Calculated properties

crystal; space group; system; theory; result
(1 0 0) orthorhombic intermetallic V5Sn surface; Cmmm; 8.7 Å thick film; DFT-HSE06; work function Φ 4.8 eV
rhombohedral ScSnO2 (scandium tin oxide); R-3m; (11-20) slab, 9.6 Å thick film; DFT-PBEsol; D(E) averaged from about 0.2 eV below to about 0.2 eV above EF 0.110 states/eV per atom